Simulation summary

crystal & space group & theory & remark & magnetic moment [μB/formula unit] \\
\hline
AgCuKO$_{4}$ & C2/m & r2SCAN & - & 1.00 \\
K$_{2}$Mn(SO$_{4}$)$_{2}$·2H$_{2}$O & P$\bar{1}$ & r2SCAN+U & - & 0.00 \\
MnCl$_{2}$·2H$_{2}$O & C2/m & r2SCAN+rVV10 & - & 0.00 \\
BePd$_{6}$Sc$_{2}$ & Fm$\bar{3}$m & r2SCAN & - & 0.00 \\
Ag3Ti2F14 & P-1 & r2SCAN+U & - & 1.00 \\
Hg$_{2}$O & P$\bar{3}$m1 & r2SCAN+rVV10 & - & 0.00 \\
OZn & P4$_{2}$/mmc & r2SCAN & - & 0.00 \\
Co5SiP2 & P-3m1 & r2SCAN+rVV10 & - & 0.00 \\
Ge$_{2}$IrTm & Immm & r2SCAN & 4f moments left out & 0.00 \\
FeMnNi$_{6}$ & P4/mmm & LDA & - & 8.66 \\
Ag$_{3}$S$_{4}$Sb & Cc & r2SCAN & - & 0.00 \\
CsHf$_{2}$InO$_{12}$Rb$_{3}$SbZr & P1 & PBEsol & - & 0.00 \\